Computed values

| Compound | Space group | Method | Remark | Result |
|---|---|---|---|---|
| HfNb2Mn3 | P4/mmm | r2SCAN | - | magnetic moment per formula unit 0.31 μB |
| cubic Ta<sub>2</sub>MoCo | #225 | LDA | - | net magnetic moment per formula unit 0.82 μB |
| Mg6Ge2Si | Immm | r2SCAN+rVV10 | - | net magnetic moment 0.00 μB per formula unit |
| cubic Ti<sub>4</sub>Ru<sub>7</sub>As<sub>6</sub> | #229 | r2SCAN | the magnetic order is undecided | total magnetic moment per formula unit 0.00 μB |
| BaHo2CuO5 | Pnma | r2SCAN0 | in its own antiferromagnetic order; 4f moments left out | magnetic moment per formula unit 0.00 μB |
| orthorhombic Ag<sub>2</sub>HgGeSe<sub>2</sub>S<sub>2</sub> | #31 | HSE06 | - | net moment 0.00 μB/formula unit |
| tetragonal ScMg<sub>8</sub> | #139 | r2SCAN | - | total magnetic moment per formula unit 0.00 μB |
| rhombohedral Sb<sub>2</sub>RuFeO<sub>6</sub> | #146 | RPBE | another spin order may be lower | total magnetic moment 3.83 μB per formula unit |